Calculated properties

PON (I212121) by r²SCAN (remark: signs depend on the cell's orientation) → frequency-doubling coefficient d14 -2.45 pm/V
In2Zn2LaBa (P-3m1) by GGA-PBEsol → heat of formation -0.44 eV/atom